As3BrHg2 (C2/c) by G0W0@r²SCAN (with r²SCAN's spin-orbit coupling added) => calculated G₀W₀+SOC gap difference Eg(direct) − Eg(fundamental) 0.31 eV
chalcopyrite lithium indium ditelluride by G0W0@r²SCAN (with r²SCAN's spin-orbit coupling added) => calculated G₀W₀+SOC gap difference Eg(direct) − Eg(fundamental) 0.00 eV